Simulation summary

## cubic V6PtGe [No. 200]
DFT-r2SCAN results
average QTAIM charge of V: 0.62 e
average QTAIM charge of Pt: -2.33 e
average QTAIM charge of Ge: -1.42 e

## tetragonal Ag2Fe2Rh8Al3Ga [No. 139]
DFT-r2SCAN results
mean density of states in a window of roughly ±0.4 eV centred on E_F: 0.447 states/eV per atom
spin polarization near the Fermi level: -19.45 %
highest spin moment of any atom: 3.391 μB

## hexagonal Zr2Fe3Si [No. 194]
DFT-PBEsol results
ρ: 7.56 g/cm3
electronic density of states at the Fermi level N(E_F): 0.60 per eV per atom

## Zr5AgIn4 [P4/mmm]
DFT-r2SCAN results
average QTAIM charge of Zr: 0.93 e
average QTAIM charge of Ag: -1.14 e
average QTAIM charge of In: -0.87 e

## orthorhombic RbGdZnTe3 [No. 63]
r2SCAN+rVV10 results
density of states effective mass for electrons: 2.9 mₑ
effective density of states in the conduction band at 300 K: 1.2e+20 cm^-3
energy of the next same-spin conduction band above the lowest conduction band: 0.00 eV
m_h: 0.51 mₑ
effective hole mass for density of states calculations: 0.84 mₑ
valence band effective density of states N_v at 300 K: 1.9e+19 cm^-3

## hexagonal Sc3O [No. 182]
DFT-r2SCAN results
C11: 157 GPa
C12: 65.1 GPa
C13: 46.4 GPa
C33: 190 GPa
C44: 48.6 GPa

## monoclinic Sr2Sc3InO8 [No. 8]
SevenNet-0 (machine-learned potential) results
V/N: 13 Å3/atom

## monoclinic Sr6SeS5 [No. 12], interstitial H atom (H_{i})
r2SCAN+rVV10 with HSE06 band edges results
trap level E_t − E_v (+/-): 2.05 eV
trap depth E_c − E_t (+/-): 1.31 eV

## trigonal Nb3V8W [No. 156]
DFT-r2SCAN results
optical reflectivity R at 450 nm: 61 %
optical reflectivity R at 550 nm: 63 %
optical reflectivity R at 633 nm: 63 %
optical reflectivity R at 650 nm: 63 %

## tetragonal SrFeSn3 [No. 107]
DFT-r2SCAN results
C11: 73.9 GPa
C12: 37.1 GPa
C13: 37.2 GPa
C33: 74.8 GPa
C44: 16.3 GPa
C66: 25.5 GPa

## calcite-type ScBO3
diffusion Monte Carlo on cohesion (with LDA's fixed nodes) results
DMC cohesive energy: 6.99 eV atom⁻¹

## hexagonal Ca3Si4 [No. 176]
DFT-r2SCAN results
effective hole mass parallel to the ab plane: 1.3 mₑ
c-axis hole effective mass: 0.96 mₑ

## tetragonal YTi2S4I [No. 123], -3% biaxial strain parallel to (001)
DFT (LDA) results
calculated bandgap: 0.0 eV

## monoclinic Y2Ni2Si2C [No. 12]
DFT-r2SCAN results
enthalpy of formation: -0.7 eV atom⁻¹

## orthorhombic YMoN3 [No. 40]
DFT-HSE06 results
remark: doubtful
effective mass of electrons: 0.69 mₑ

## monoclinic Mn2PdTe4 [No. 12]
DFT-r2SCAN results
DOS at the Fermi level (SOC included): 0.43 per eV per atom

## hexagonal Mg2Ir12Si7 [No. 174]
DFT-r2SCAN results
Ir 5d projected DOS at the Fermi level (states/eV per Ir atom): 0.31
Si 3p projected DOS at the Fermi level (states/eV per Si atom): 0.11

## orthorhombic ZnMnInS4 [No. 74]
DFT-r2SCAN results
(ρλ)_max (worst transport axis): 88.0 ×10⁻¹⁶ Ω m²
spin polarization of the current: 100 %

## hexagonal Sc3CoAl3Ge2 [No. 189]
DFT-r2SCAN results
optical reflectivity R at 450 nm: 52 %
optical reflectivity R at 550 nm: 47 %
optical reflectivity R at 633 nm: 50 %
optical reflectivity R at 650 nm: 51 %

## monoclinic Ag2GeF6 [No. 14]
DFT-r2SCAN results
enthalpy of formation: -2.0 eV atom⁻¹

## Zr3GeO8 [I-42m]
DD-r2SCANH with spin-orbit coupling results
calculated bandgap: 6.5 eV

## MgF2(101) on top of ZnSiO3(100)
r2SCAN+rVV10 with HSE06 band edges results
E_v(MgF2) - E_v(ZnSiO3): -1.52 eV
E_c(MgF2) - E_c(ZnSiO3): 2.56 eV

## Ca2LaGe4 [Immm]
DFT-r2SCAN results
Ca 3d projected DOS at the Fermi level (states/eV per Ca atom): 0.38
La 5d projected DOS at the Fermi level (states/eV per La atom): 0.68
La 4f projected DOS at the Fermi level (states/eV per La atom): 0.15
Ge 4s projected DOS at the Fermi level (states/eV per Ge atom): 0.046
Ge 4p projected DOS at the Fermi level (states/eV per Ge atom): 0.28

## triclinic C18H14Cl2N2Zn [No. 2]
r2SCAN+rVV10 shifted to the HSE06 gap results
principal refractive index at 589 nm (37° from b): 1.74
refractive index (589 nm, 23° from c): 1.98
refractive index n at 54° from [100] (λ = 589 nm): 2.09